Task: estimate the r²SCAN+rVV10 result for Cs2K2ZnSb2 (R-3m, #166).
Answer: NN Zn–Sb separation 2.46 Å, NN K–Sb separation 3.69 Å and NN Cs–Sb separation 3.82 Å

Q: What does hybrid DFT (HSE06) give for tobermorite (Ca5Si6O17·5H2O) (Cm, #8)?
A: The calculated E_gap is 6.2 eV.

Task: estimate the DFT (PBEsol) result for SrAuSb (P-6m2) (+1.6% uniaxial strain along [11-20]).
Answer: lowest optical-branch frequency at the BZ center (negative for an imaginary mode) 28.68 1/cm

Q: What does r²SCAN+rVV10 give for Na4Ce3PaSe8 (R-3m, #166)?
A: The Ce spin moment magnitude (with SOC) is 1.08 Bohr magnetons, the Pa spin moment magnitude (with SOC) is 1.16 Bohr magnetons and the total spin moment (SOC included) is 4.87 μB per formula unit.

Q: What does DFT (r2SCAN) give for LaAgOSe (P4/nmm) (+2% uniaxial strain along [001])?
A: The lowest optical-branch frequency at the BZ center (negative for an imaginary mode) is 37.27 1/cm, the average ε_∞ is 6.686 and the directionally averaged long-wavelength refractive index is 2.586.

Task: estimate the r²SCAN+U shifted to the HSE06 gap result for Mg5MnO6 (C2/m, #12).
Answer: static refractive index n(0) 1.76, high-frequency dielectric constant ε_∞ 3.08, index of refraction at 589 nm 1.78, long-wavelength refractive-index anisotropy 0.001, optical birefringence at 589 nm 0.001 and Abbe number 54

Q: What does DFT (PBEsol) give for NbCrN (P4/nmm, #129) (+4.5% shear deformation between [100] and [001])?
A: The lowest optical-branch frequency at the BZ center (negative for an imaginary mode) is 138.2 1/cm.

Q: What does DFT (r2SCAN) give for the Be(Ga)-N(O) complex in beta-gallium(III) oxide?
A: The (-/2-) defect level above the top of the valence band is 2.54 eV.

Task: estimate the DFT (r2SCAN) result for NiCuAu6 (I4/mmm, #139).
Answer: number of 3d electrons per nickel atom in filled states 9.0, occupied Ni 3d band center relative to the Fermi level -1.08 eV, number of 3d electrons per copper atom in filled states 9.8, occupied Cu 3d band center relative to the Fermi level -2.52 eV, number of 5d electrons per gold atom in filled states 9.8 and occupied Au 5d band center relative to the Fermi level -4.46 eV

Task: estimate the hybrid DFT (HSE06) result for N on O's site in Ti2O(PO4)2 (P-1) (site 2i at 0.1 0.24 0.21).
Answer: (+/0) defect level above the top of the valence band 1.24 eV, (+/0) defect level below the bottom of the conduction band 3.56 eV, (0/-) defect level above the top of the valence band 2.11 eV and (0/-) defect level below the bottom of the conduction band 2.69 eV

Task: estimate the r²SCAN+rVV10 result for BaMgCdCl6 (P-31c, #163).
Answer: main component V_zz of the EFG tensor at Ba -2.48 ×10²¹ V/m², EFG asymmetry parameter η at the Ba site 0.00, Ba quadrupolar coupling magnitude 14.1 MHz, max. NQR freq. (Ba) 7.07 MHz, main component V_zz of the EFG tensor at Mg -0.072 ×10²¹ V/m² and EFG asymmetry parameter η at the Mg site 0.00

Task: estimate the PET-OMat-S (machine-learned potential) result for Ta8In (I4/mmm, #139) (keeping the Ta8Al lattice) (remark: without LO-TO splitting).
Answer: top zone-centre optical mode 178 1/cm

Q: What does DFT (r2SCAN) give for BaRu2Ga2B (P4/mmm, #123)?
A: The imaginary dielectric function ε_2 (interband only) at 3 eV is 11 and the imaginary dielectric function ε_2 (interband only) at 5 eV is 6.8.

Q: What does GLLB-SC give for Ruddlesden-Popper Ba2ZrO4 (I4/mmm, #139) (+4.5% shear deformation between [001] and [100]) (remark: doubtful)?
A: The conduction-band effective mass is 0.64 m0.

Task: estimate the DFT (r2SCAN) result for SrGaS3 (P-1) (at 600 K).
Answer: lattice thermal conductivity κ_L of an individual 100 nm crystallite along the a axis 0.70 W m⁻¹ K⁻¹, intragranular κ_lat along the b axis (grain size 100 nm) 0.98 W m⁻¹ K⁻¹ and lattice thermal conductivity along the c axis within a single 100 nm grain 0.98 W m⁻¹ K⁻¹

Q: What does GW (G₀W₀@HSE06) give for Te2As2S (R-3m) (at 1 GPa)?
A: The calculated E_gap is 0.8 eV.